DFT results

| crystal | symmetry | theory | result |
|---|---|---|---|
| Zr6Ru5Pd | Immm | DFT-PBEsol | unit cell volume (Z = 2) 409.5 Å³ |
| Ac3N2 | R-3m | DFT-r2SCAN | unit cell volume (hexagonal axes) 394.3 Å³; number of formula units Z 3 |
| C12H10BrNO | P-1 | r2SCAN+rVV10 | unit cell volume 523.0 Å³; number of formula units Z 2 |
| SrV3Si2 | P2/m | DFT-r2SCAN | unit cell volume (Z = 6) 656.3 Å³ |
| W2SO9 | Cmmm | BLYP | unit cell volume 337.5 Å³; number of formula units Z 2; volume per atom 14.06 Å³ |
| V7Si | I4/mmm | DFT (LDA) | volume of the unit cell (16 atoms) 199.9 Å³; volume per atom 12.49 Å³ |
| Sr6Cr2RuO12 | P-1 | r2SCAN+U | unit-cell volume (21 atoms) 278.9 Å³; volume per atom 13.28 Å³ |
| C20H13Br2P | P-1 | rVV10 | unit cell volume (Z = 2) 822.8 Å³ |
| Sr4MgHf3O10 | I-4m2 | CHGNet 0.3.0 (machine-learned potential) | unit cell volume 623.4 Å³; number of atoms in the cell 36 |
| antifluorite Rb2S | Fm-3m | DFT-PBEsol | conventional cell volume (12 atoms) 452.7 Å³ |
| Cs4HfO4 | P21/c | DFT-r2SCAN | conventional cell volume (36 atoms) 953.3 Å³ |
| CaZnF4 | Cmmm | DFT-PBE | volume of the unit cell 170.9 Å³; number of formula units Z 2; volume per atom 14.24 Å³ |
| LaH2F | P6/mmm | SevenNet-0 (machine-learned potential) | unit cell volume (Z = 1) 70.53 Å³ |
| ZrWSn2Se4S4 | C2/m | DFT (LDA) | cell volume (Z = 2) 566.0 Å³; volume per atom 23.58 Å³ |
| TaZr3N4 | R-3m | DFT-PBE | unit-cell volume (hexagonal axes) 282.2 Å³; number of atoms in the cell 24 |
| AuBe5-type ZrNi5 | - | OFR2 | cell volume 289.7 Å³; number of atoms in the cell 24; volume per atom 12.07 Å³ |